Sr$_2$MgAu$_4$Ga$_3$ [P$\bar{4}$m2] by r2SCAN → real part of the relative permittivity at 633 nm -14, imaginary part of the relative permittivity at 633 nm 16
YMnC$_2$ [Amm2] by r2SCAN → real part of the relative permittivity at 633 nm 10, imaginary part of the relative permittivity at 633 nm 14
Ca$_2$Au$_3$ZnGa$_4$ [P$\bar{4}$m2] by r2SCAN → real part of the relative permittivity at 633 nm -7.7, imaginary part of the relative permittivity at 633 nm 19
Ni3Cu2Al2 [C2/m] by r2SCAN → real part of the relative permittivity at 633 nm -9.7, imaginary part of the relative permittivity at 633 nm 16
dihafnium nitride [R$\bar{3}$m] by r2SCAN → real part of the relative permittivity at 633 nm -0.63, imaginary part of the relative permittivity at 633 nm 20
Mg4ScLa [F-43m] by r2SCAN → real part of the relative permittivity at 633 nm -4.7, imaginary part of the relative permittivity at 633 nm 18
Bi$_2$Ta$_3$Se$_6$ [P6$_3$/mcm] by r2SCAN+rVV10 → real part of the relative permittivity at 633 nm 7.0, imaginary part of the relative permittivity at 633 nm 10
La6Os2PtBr3 [C2/m] by r2SCAN+rVV10 → real part of the relative permittivity at 633 nm 8.1, imaginary part of the relative permittivity at 633 nm 9.6